DFT results

[r2SCAN] monoclinic Cu2Na2PoO6 [C2/m]: energy above the convex hull = 49 meV per atom, atomisation energy per atom = 3.74 eV/atom, volumetric mass density = 5.51 g/cm^3, E_form (SOC) = -1.026 eV/atom
[r2SCAN+D3(BJ)] rhombohedral Zn2CdMgS4 [R3m]: volume = 21.4 Å³ per atom